Simulation summary

half-Heusler LiMgSb (F-43m), temperature: 300, grain: 50
functional: Boltzmann equation in PBEsol
mean κ_L at room temperature (BTE, PBEsol): 9.35 W m⁻¹ K⁻¹
PBEsol mean LTC in 50 nm grains at room temperature from Boltzmann transport theory: 3.50 W m⁻¹ K⁻¹

CsRbGeF6(110) slab (F-43m), 9.5 Å thick
functional: HSE06@PBE
computed direct gap E_g,dir: 8.107 eV

sodium bismuth oxide Na3BiO4 (P2/c)
functional: DFT (PBE)
formation energy per atom: -1.36 eV per atom
expt.: formation enthalpy -291 kcal/mol (298 K)

delafossite CuGaO2 (R-3m), +1.2% biaxial strain in the (0001) plane
functional: PET-OMat-S (machine-learned potential)
directionally averaged lattice thermal conductivity κ_L at room temperature: 15.97 W m⁻¹ K⁻¹
κ_L (⊥ c, 300 K): 11.18 W m⁻¹ K⁻¹
lattice contribution to the c-axis thermal conductivity at room temperature: 25.55 W m⁻¹ K⁻¹
average lattice thermal conductivity of the isotopically pure crystal at room temperature: 16.17 W m⁻¹ K⁻¹